compound	symmetry	theory	result
spinel Co$_{3}$O$_{4}$	-	MACE-MPA-0 (machine-learned potential)	cell volume V 568.6 Å³; number of atoms in the cell 56
orthorhombic ZrRu$_{2}$Nb$_{2}$N$_{5}$	No. 44	MACE-MPA-0 (machine-learned potential)	cell volume V 217.5 Å³; number of atoms in the cell 20
monoclinic Sn(SeO$_{3}$)$_{2}$	No. 14	r²SCAN	cell volume V (Z = 2) 301.1 Å³; volume per atom 16.73 Å³
HfZr5N2	C2	PET-OMat-S (machine-learned potential)	cell volume V 289.8 Å³; number of formula units Z 2; volume per atom 18.11 Å³
tetragonal TiAg	No. 129	GGA-PBE	cell volume V (4 atoms) 68.75 Å³
tetragonal CsAl$_{2}$OF$_{5}$	No. 109	HSE	cell volume V 472.7 Å³; number of formula units Z 4
TaNb6	I4/mmm	SevenNet-l3i5 (machine-learned potential)	cell volume V (Z = 2) 256.7 Å³
B2 AlCo	Pm-3m	rev-vdW-DF2	cell volume V (2 atoms) 22.81 Å³
GaAlO3	Cmc21	r2SCAN+D3(BJ)	cell volume V (Z = 4) 195.6 Å³
tetragonal HgInGa$_{4}$Se$_{8}$	No. 111	PET-MAD-S 1.6 (machine-learned potential)	cell volume V (14 atoms) 368.8 Å³
cubic perovskite LiBaF$_{3}$	-	GGA-PBEsol	cell volume V 61.86 Å³; number of formula units Z 1
hexagonal Lu$_{3}$O$_{8}$	No. 189	LDA+U	cell volume V (Z = 1) 145.9 Å³; volume per atom 13.27 Å³
rhombohedral Sr$_{2}$Ti$_{7}$O$_{16}$	No. 148	r²SCAN	cell volume V (hexagonal axes, 75 atoms) 804.8 Å³
hexagonal CaAuSb	No. 186	r²SCAN	cell volume V (6 atoms) 151.6 Å³
monoclinic ZrSnTe$_{4}$	No. 10	PBE+D3(BJ)	cell volume V (Z = 1) 183.1 Å³
scheelite-type ZrGeO$_{4}$	-	optB86b-vdW	cell volume V (24 atoms) 253.4 Å³; volume per atom 10.56 Å³
orthorhombic ScNiSn	No. 62	r²SCAN	cell volume V (12 atoms) 215.9 Å³; volume per atom 17.99 Å³
Cs2PbSnGeTe4	Cm	SevenNet-l3i5 (machine-learned potential)	cell volume V (Z = 2) 727.5 Å³
tetragonal Hg$_{2}$SnPbP$_{4}$	No. 82	N12	cell volume V 411.1 Å³; number of atoms in the cell 16; volume per atom 25.70 Å³
monoclinic MgB$_{2}$O$_{4}$	No. 4	r2SCAN0	cell volume V (Z = 4) 219.5 Å³
hexagonal Y(OH)$_{3}$	-	r²SCAN	cell volume V 120.7 Å³; number of atoms in the cell 14
orthorhombic Nb$_{2}$ReRuAu$_{2}$	No. 51	GGA-PBEsol	cell volume V 193.9 Å³; number of formula units Z 2
trigonal Rb$_{14}$Ba$_{2}$O$_{9}$	No. 147	r2SCAN+rVV10	cell volume V (Z = 1) 645.2 Å³
orthorhombic Ba$_{2}$PdRhN$_{2}$	No. 47	r²SCAN	cell volume V (Z = 1) 124.9 Å³